compound  symmetry  method  result
Ca4In2O  I4_1/amd, tetragonal  r2SCAN+D3(BJ)  formation energy -1.3 eV/atom
Cl6Cu2Fr  C2/m, monoclinic  r2SCAN+rVV10  volume 25 Å³/atom